First-principles data

SnCr$_4$Te$_8$ [R$\bar{3}$m] | r2SCAN+rVV10 | g(E$_F$) 0.37 per eV per atom
CoZnGeO$_4$ [P4$_1$22] | r2SCAN+U | bulk modulus B 187 GPa
CoK$_2$CsO$_2$ [I4/mmm] | DFT (r2SCAN) | n(Cs 5p) per atom summed over filled states 5.9 | cesium 5p band centre (filled states only, valence band top at zero) -10.51 eV | n(K 3p) per atom summed over filled states 5.9 | potassium 3p band centre (filled states only, valence band top at zero) -14.75 eV | n(Co 3d) per atom summed over filled states 7.5 | cobalt 3d band centre (filled states only, valence band top at zero) -1.78 eV
GaInZnTe$_4$ [I$\bar{4}$] | HSE06 with spin–orbit coupling | intrinsic thermopower at 900 K -312 uV/K
Cu$_3$SbSe$_4$ [Pmn2$_1$] | DFT (r2SCAN) | free-carrier plasma frequency 1.00 eV | v$_F$,rms 1.87 ×10⁵ m/s | ρλ 98.0 ×10⁻¹⁶ Ω m² | plasma frequency along the direction where it is lowest 0.82 eV | ħω_p (max) 1.18 eV | ρλ along the most favorable axis 73.7 ×10⁻¹⁶ Ω m²
AgS$_2$ [C2/m], at 300 K | r2SCAN+rVV10 | lattice thermal conductivity 3.3 W/m-K | phonon thermal conductivity of the isotopically pure crystal 3.3 W/m-K | polycrystalline lattice thermal conductivity (100 nm grain size) 2.6 W/m-K | phonon thermal diffusivity 1.8 mm²/s | isochoric heat capacity Cv 1.80 MJ/(m³ K) | heat-capacity-weighted anharmonic linewidth-to-frequency ratio in percent 2.6
famatinite (Cu$_3$SbS$_4$), +2% uniaxial strain along [100], other dimensions held | rev-vdW-DF2 | average DOS within approximately ±0.2 eV of the Fermi level 0.221 states/eV per atom
Ba2AlTe4 [P21/m], holes | r2SCAN with spin–orbit coupling (remark: The undoped crystal's own electrons and holes change the coefficient by 10 μV/K or more up to 10²⁰ per cm³ at 300 K, up to 10²¹ at 600 K and up to 10²¹ at 900 K, and the second set's often at heavier doping and lower temperature too. Those values, of which some even have their sign reversed, hang on the overlap, and on giving electrons and holes the same relaxation time. r2SCAN can close a real gap. HSE06 gives these bands no gap) | thermopower at 900 K for a doping level of 1e+18 cm⁻³ 0 uV/K | thermopower at 900 K for a doping level of 1e+19 cm⁻³ 0 uV/K | thermopower at 900 K for a doping level of 1e+20 cm⁻³ -1 uV/K | thermopower at 900 K for a doping level of 1e+21 cm⁻³ -7 uV/K
PtNiPd$_2$Si$_2$ [P$\bar{4}$m2], 1 + 1 superlattice | DFT (r2SCAN) | enthalpy of formation -0.67 eV per atom
Mg2Ni3O8 [C2/m], (100) surface, ending in Mg over 4 O | r2SCAN+U | surface energy per unit area 0.88 J/m²
TlKI$_2$ [R$\bar{3}$m], at 8 GPa | hybrid DFT (HSE06) | computed E$_{gap}$ 3.11 eV
ordered Ba$_{0.5}$Ca$_{0.5}$MoO$_{4}$ [I$\bar{4}$] | GW (G0W0 from HSE06) | computed E$_{gap}$ 6.23 eV
Ca$_2$BaSeO$_6$ [R$\bar{3}$], +2% biaxial strain in the (0001) plane, other dimensions held | hybrid DFT (HSE06) | computed E$_{gap}$ 4.34 eV
MgHfPtZn [F-43m] | DFT-PBEsol | lowest zone-center optical phonon frequency (negative if imaginary) 97.59 cm⁻¹
Rb2ZnSnTe4 [I-42m], 119Sn Mössbauer spectrum | r2SCAN+rVV10 | δ$_{IS}$ (Sn, rel. to CaSnO$_3$ or SnO$_2$) 1.82 mm/s | QS(Sn) 0.18 mm/s | electric field gradient (EFG) V$_{zz}$ at tin nuclei -2.12 ×10²¹ V/m² | tin electric field gradient (EFG) asymmetry parameter 0.00
SrZnSe$_2$O$_6$ [P2$_1$/c] | DFT (r2SCAN) | modulus of elasticity in shear 19 GPa | Young's modulus E 47 GPa
Bi$_2$Pd$_2$ZrMg [I$\bar{4}$2d] | DFT (r2SCAN) | real part of the relative permittivity at 633 nm 15 | dielectric loss factor ε″ at 633 nm wavelength 21
CuRu$_3$Hf$_4$ [Pmmm] | DFT (r2SCAN) | Hf-5d N(E$_F$) per eV per Hf atom 0.48 | Ru-4d N(E$_F$) per eV per Ru atom 0.20 | Cu-3d N(E$_F$) per eV per Cu atom 0.24
La8GaGe2 [C2/m] | DFT (r2SCAN) | mean atoms-in-molecules (AIM) charge on La 0.69 e | mean atoms-in-molecules (AIM) charge on Ga -1.77 e | mean atoms-in-molecules (AIM) charge on Ge -1.89 e
ZrSn$_2$S$_4$Te$_2$ [P$\bar{3}$m1], at 4 GPa | HSEsol | computed E$_{gap}$ 0.00 eV
calcium hydride [Fm$\bar{3}$m], +1% biaxial strain in the (001) plane | HSE06+BSE | E$_b$ (lowest direct exciton) 0.577 eV | index of refraction n at a wavelength of 589 nm accounting for electron-hole attraction 2.308
InAg$_3$Mg$_2$La$_3$ [Amm2] | DFT (r2SCAN) | n(In 5s) per atom summed over filled states 1.3 | band center ε_5s − E$_F$ of occupied In states -5.46 eV | n(In 5p) per atom summed over filled states 2.7 | band center ε_5p − E$_F$ of occupied In states -1.73 eV
Cu$_2$SrO$_2$ [I4$_1$/amd] | BEEF-vdW | lowest zone-center optical phonon frequency (negative if imaginary) 57.51 cm⁻¹
magnesium cyanamide [R$\bar{3}$m], (01$\bar{1}$2) surface plane | r2SCAN+rVV10 | surface energy per unit area 0.69 J/m²
LaNiP [I41md] | DFT (r2SCAN) | electric field gradient (EFG) V$_{zz}$ at lanthanum nuclei -5.82 ×10²¹ V/m² | lanthanum electric field gradient (EFG) asymmetry parameter 0.21 | La NQCC (absolute value) 29.0 MHz | max. NQR freq. (La) 6.18 MHz | electric field gradient (EFG) V$_{zz}$ at nickel nuclei 9.81 ×10²¹ V/m² | nickel electric field gradient (EFG) asymmetry parameter 0.03
Cu$_2$Ca$_2$BaGe$_2$ [R$\bar{3}$m] | DFT (r2SCAN) | free-carrier plasma frequency 1.67 eV | v$_F$,rms 3.55 ×10⁵ m/s | ρλ 66.0 ×10⁻¹⁶ Ω m² | plasma frequency along the direction where it is lowest 1.51 eV | ħω_p (max) 1.75 eV | ρλ along the most favorable axis 58.7 ×10⁻¹⁶ Ω m²
chalcostibite CuSbS2 [Pnma], Cu on Sb's site, in the growth that favours it most | r2SCAN+rVV10 with HSE06 band edges (remark: further charges may be stable) | formation energy ΔE$_f$ with the Fermi level at the center of the bandgap 0.52 eV
Ca(SCN)$_2$·4H$_2$O [P3$_2$21] | r2SCAN+rVV10 | E$_{hull}$ 120 meV per atom | cohesive energy E$_c$ 4.22 eV per atom | ρ 1.71 g/cm³
ZnGeAsP [R3m] | DFT (r2SCAN) | resistivity–mean free path product along the worst axis 857 ×10⁻¹⁶ Ω m²
IrCo$_2$ [Cmcm] | DFT (r2SCAN) | ρ 13.95 g/cm³ | decomposition energy (negative if stable) 52 meV per atom | cohesive energy E$_c$ 5.47 eV per atom | DOS at E$_F$ 0.91 per eV per atom
RuZnO$_4$ [Cmmm], (310) surface plane | DFT (r2SCAN) | surface energy per unit area 0.78 J/m²
C22H18CoN2O10 [P-1] | r2SCAN+rVV10 | bulk/shear modulus ratio 2.73 | longitudinal wave velocity 5.14 km/s | transverse speed of sound 2.55 km/s | Debye sound velocity v$_D$ 2.86 km/s | θ$_{Debye}$ 411 K | lower limit of lattice thermal conductivity 1.3 W/m-K